First-principles data

1. Ag3 Co1 Ni4 [Cmmm, orthorhombic]: r²SCAN unit cell volume (Z = 2) 209.7 Å³
2. Pr4Ru3Rh12Hg9B8 [P-62m]: r²SCAN unit cell volume (Z = 1) 587.2 Å³
3. O5 Ra2 Tl2 [Cc, monoclinic]: GGA-PBE unit cell volume (Z = 4) 718.2 Å³
4. ordered Ga0.75Al0.25N [R3m, rhombohedral]: HSE unit cell volume (hexagonal axes) 267.1 Å³, number of atoms in the cell 24
5. GdInTeO6 [P321]: BEEF-vdW unit cell volume (27 atoms) 374.8 Å³, volume per atom 13.88 Å³
6. CoAg3Zn4 [P4/mmm]: MACE-MPA-0 (machine-learned potential) unit cell volume (Z = 1) 120.4 Å³, volume per atom 15.06 Å³
7. Co1 Cs5 O2 S1 [P4/mmm, tetragonal]: MS1 unit cell volume 330.1 Å³, number of atoms in the cell 9
8. Cu2 In2 Sr1 [I4/mmm, tetragonal]: AM05 unit cell volume (Z = 2) 216.1 Å³, volume per atom 21.61 Å³
9. AuPO3 [Pmma]: r²SCAN+rVV10 unit cell volume 131.5 Å³, number of atoms in the cell 10
10. Al2 Ba1 Bi2 O7 [R32, rhombohedral]: r²SCAN-L unit cell volume (hexagonal axes, 36 atoms) 636.5 Å³, volume per atom 17.68 Å³
11. Ge1 Ni1 Ru1 [P6_3/mmc, hexagonal]: PET-OMat-S (machine-learned potential) unit cell volume 79.29 Å³, number of formula units Z 2
12. Ge1 Te2 Zn1 [R3m, rhombohedral]: DFT-LDA unit cell volume (hexagonal axes, Z = 3) 328.1 Å³, volume per atom 27.34 Å³
13. S32 Sc1 Ti15 [R-3m, rhombohedral]: r²SCANh unit cell volume (hexagonal axes, Z = 3) 2853 Å³
14. wurtzite GaSb [P6_3mc, hexagonal]: GGA-PBEsol unit cell volume 114.1 Å³, number of formula units Z 2, volume per atom 28.51 Å³
15. Cu2 Mn1 S4 Zr1 [Fmm2, orthorhombic]: HSE unit cell volume (32 atoms) 668.6 Å³
16. Se2 Zr1 [P4_2/nmc, tetragonal]: GFN1-xTB (tight binding) unit cell volume 143.1 Å³, number of atoms in the cell 6, volume per atom 23.85 Å³
17. Ba4Po3Te [Pm-3m]: GGA-PBEsol unit cell volume 350.2 Å³, number of formula units Z 1
18. Ag4 Al1 Co2 Cu1 [P4mm, tetragonal]: r²SCAN unit cell volume 116.9 Å³, number of atoms in the cell 8
19. Pt1 Ti4 Zn1 [C2/m, monoclinic]: GGA-PBEsol unit cell volume 187.6 Å³, number of atoms in the cell 12, volume per atom 15.63 Å³
20. Hg1 S1 Se2 Zn2 [I-4m2, tetragonal]: GGA-PBEsol unit cell volume 279.4 Å³, number of atoms in the cell 12
21. Ba3SrTa2O9 [P63/mmc]: r²SCAN unit cell volume (Z = 2) 500.6 Å³
22. Cl2 Eu1 H2 Ni1 O2 [P3m1, trigonal]: r²SCAN+U+rVV10 unit cell volume 117.6 Å³, number of atoms in the cell 8
23. TaW4MoAs6 [P3m1]: GGA-PBEsol unit cell volume (12 atoms) 204.9 Å³
24. C6 Nb1 Si3 Ti2 [P3m1, trigonal]: PET-OMat-S (machine-learned potential) unit cell volume (Z = 1) 145.5 Å³
25. Al3 Au1 Cu2 [P4/mmm, tetragonal]: GGA-PBEsol unit cell volume 85.21 Å³, number of formula units Z 1, volume per atom 14.20 Å³
26. Ag3 Ni2 [P-3m1, trigonal]: GGA-PBE unit cell volume 82.20 Å³, number of atoms in the cell 5, volume per atom 16.44 Å³
27. Ge2 Mg1 O6 Zn1 [Cm, monoclinic]: MACE-MPA-0 (machine-learned potential) unit cell volume 230.1 Å³, number of formula units Z 2
28. HfLu2Au [P4/mmm]: r²SCAN unit cell volume (Z = 1) 93.19 Å³
29. Sc4 Zn5 Zr1 [P4/mmm, tetragonal]: r²SCAN unit cell volume (10 atoms) 184.3 Å³, volume per atom 18.43 Å³
30. W3VS8 [Imm2]: DFT-LDA unit cell volume (24 atoms) 397.5 Å³
31. Au1 Ni1 Sn1 [I4/mmm, tetragonal]: GGA-PBEsol unit cell volume (Z = 4) 203.5 Å³, volume per atom 16.96 Å³
32. Ca1 La2 Mg1 [Fm-3m, cubic]: HSE unit cell volume (Z = 4) 567.8 Å³